Np$_{2}$Pt$_{3}$Si$_{4}$ (space group Amm2) / r²SCAN / unit cell volume 651.6 Å³ / number of formula units Z 4
Pt$_{7}$Ag$_{5}$ (space group Pmm2) / r²SCAN / unit cell volume (Z = 1) 191.4 Å³
Ag$_{2}$SnSTe$_{2}$ (space group P3m1) / r²SCAN / unit cell volume 146.1 Å³ / number of atoms in the cell 6 / volume per atom 24.34 Å³
Ga2MoO6 (space group P63/mcm) / r²SCAN / unit cell volume 181.3 Å³ / number of formula units Z 2 / volume per atom 10.07 Å³
La$_{2}$RuAlO$_{6}$ (space group P4/mmm) / PET-OMat-S (machine-learned potential) / conventional cell volume 118.3 Å³ / number of atoms in the cell 10
SnSiO$_{4}$ (space group Cmmm) / SevenNet-l3i5 (machine-learned potential) / unit cell volume 121.8 Å³ / number of formula units Z 2
Mn4Fe3Sb3 (space group P-3m1) / r²SCAN+rVV10 / cell volume (Z = 8) 1405 Å³
MgS (space group P6$_{3}$mc) / r²SCAN / unit-cell volume 722.5 Å³ / number of formula units Z 16
YHg$_{3}$ (space group Pm$\bar{3}$m) / r²SCAN / cell volume 95.40 Å³ / number of formula units Z 1
PbMg$_{4}$Te$_{3}$Se$_{2}$ (space group C2/m) / PBEsol / volume of the unit cell (Z = 2) 501.2 Å³ / volume per atom 25.06 Å³
ZnInGaS$_{3}$Te (space group P1) / PBEsol / unit cell volume 171.8 Å³ / number of atoms in the cell 7
InAl$_{4}$P$_{3}$As$_{2}$ (space group I$\bar{4}$m2) / PET-MAD-S 1.6 (machine-learned potential) / cell volume V 448.5 Å³ / number of formula units Z 2 / volume per atom 22.43 Å³
B1 CaTe / PBEsol / cell volume V (Z = 4) 250.0 Å³
Hf$_{4}$GeSi (space group I422) / r²SCAN / volume of the conventional unit cell (12 atoms) 226.3 Å³ / volume per atom 18.86 Å³
Li$_{2}$IrGa (space group F$\bar{4}$3m) / SevenNet-0 (machine-learned potential) / volume of the unit cell 215.3 Å³ / number of atoms in the cell 16
Ni$_{5}$Cu$_{2}$Sn (space group I4/mmm) / PBEsol / unit cell volume 185.7 Å³ / number of atoms in the cell 16
Ga$_{4}$AlP$_{4}$As (space group I$\bar{4}$m2) / r²SCAN / cell volume (20 atoms) 415.9 Å³
In$_{3}$BAs$_{3}$Sb (space group Pmm2) / PBEsol / unit cell volume 200.7 Å³ / number of atoms in the cell 8
CaAuH (space group P4/nmm) / HSE06 / volume of the unit cell 105.5 Å³ / number of atoms in the cell 6 / volume per atom 17.59 Å³
TiMo$_{2}$CN$_{2}$ (space group Cm) / SevenNet-l3i5 (machine-learned potential) / unit-cell volume (12 atoms) 122.7 Å³
Ca$_{5}$Al$_{5}$Bi (space group P$\bar{6}$m2) / r²SCAN / volume of the unit cell 281.5 Å³ / number of formula units Z 1
beta-GdH$_{2}$ / r²SCAN / unit cell volume 147.8 Å³ / number of atoms in the cell 12
Ag$_{2}$SCl$_{6}$ (space group C2/m) / HSE06 / volume of the conventional unit cell 442.4 Å³ / number of atoms in the cell 18
cubic Cs2CeCl6 (space group Fm-3m, No. 225) / PET-OMat-S+D3(BJ) (machine-learned potential) / volume of the unit cell 1210 Å³ / number of formula units Z 4
Lu3TaO7 (space group C2221) / MACE-MPA-0 (machine-learned potential) / volume of the conventional unit cell 565.4 Å³ / number of formula units Z 4 / volume per atom 12.85 Å³
Sr$_{2}$NCl (space group R$\bar{3}$m) / SevenNet-0 (machine-learned potential) / volume of the conventional unit cell (hexagonal axes, Z = 3) 283.6 Å³
Mg$_{2}$AsP$_{7}$ (space group P1) / PBEsol / conventional cell volume (10 atoms) 197.8 Å³
Mn$_{3}$ZnO$_{4}$ (space group R$\bar{3}$m) / MACE-MPA-0 (machine-learned potential) / conventional cell volume (hexagonal axes, Z = 3) 273.6 Å³
KCo$_{4}$O$_{8}$ (space group I4/m) / r²SCAN / unit cell volume 251.7 Å³ / number of atoms in the cell 26
Ca2Ni3CuGaSi (space group P3m1) / PBEsol / volume of the unit cell 137.4 Å³ / number of formula units Z 1
WCo$_{3}$Al$_{2}$ (space group P4/mmm) / PBEsol / volume of the conventional unit cell (Z = 1) 70.07 Å³
MgTa2O4 (space group Pbcn) / r²SCAN / cell volume 311.1 Å³ / number of atoms in the cell 28 / volume per atom 11.11 Å³